Simulation summary

V4KO10 (space group Cmcm) was studied in r2SCAN+U, where its current spin polarization equals 100 %. CsK2YbCr2O8 (space group Cm) was studied in r2SCAN+U, where its current spin polarization equals 100 %. V7S8 (space group P-1) was studied in r2SCAN meta-GGA, where its current spin polarization equals 50 %. Within r2SCAN meta-GGA, Ca2RhO3 (space group Immm) is found to have a current spin polarization of -99 %. Within r2SCAN meta-GGA, LaCaNa2F8 (space group Pmmm) is found to have a current spin polarization of -100 %. Nb2La2O5Se2 (space group I4/mmm) was studied in r2SCAN meta-GGA, where its current spin polarization equals 43 %. Within r2SCAN meta-GGA, KRhUS3 (space group Cmcm) is found to have a current spin polarization of -17 %.